DFT results

At the r²SCAN level, CaNiGe in #129 (remark: metallic, and in good metals electrons carry most of the heat) shows a κe (Wiedemann–Franz, 300 K) of 21 W/m·K, a Pugh's ductility index (B/G) of 1.76, a longitudinal wave speed cL of 4.84 km/s, a shear-wave speed cs of 2.76 km/s, a vm of 3.06 km/s, a ΘD of 341 K and an amorphous limit of the lattice thermal conductivity of 0.81 W/m·K. According to r2SCAN+rVV10, amorphous Si86Ti14 oxide (remark: a learned potential made the glass; the cells have voids) has a mass density of 2.37 g/cc.